Calculated properties

Pb<sub>5</sub>Se<sub>4</sub>Te (#71) was studied in PET-OMat-S (machine-learned potential), where its volume of the conventional unit cell equals 622.2 Å³ and its number of formula units Z equals 2. Within r²SCAN+rVV10, Mo<sub>3</sub>TlSe<sub>3</sub> (#176) is found to have a volume of the conventional unit cell (Z = 2) of 313.3 Å³ and a volume per atom of 22.38 Å³. Within SCAN+rVV10, Ca<sub>3</sub>STe<sub>2</sub> (#139) is found to have a volume of the conventional unit cell of 351.1 Å³ and a number of atoms in the cell of 12. Within PBEsol, Cd<sub>5</sub>S<sub>2</sub>Se<sub>2</sub>Te (#119) is found to have a volume of the conventional unit cell of 558.2 Å³ and a number of atoms in the cell of 20.